Compound, Symmetry, Case, Method, Remark, Density of states within about 0.4 eV of the Fermi energy [states/eV per atom]
tetragonal Ta2Zr2In2AlGa, P4mm, 2/2 SL, DFT (PBEsol), "doubtful: differences from other cells or methods may come from unequal k-meshes, smearings or other settings", 0.461
B2 PdAl, -, -, LDA+SOC, -, 0.333